According to r²SCAN+D3(BJ), an atomically thin sheet of ordered In₀.₅Ga₀.₅S₀.₇₅Se₀.₂₅ (Cm) (1L) has a cleavage energy of 0.3 J/m². According to r²SCAN+D3(BJ), an atomically thin sheet of Sn₂HfSe₆ (R-3) (1L) has a cleavage energy of 0.3 J/m².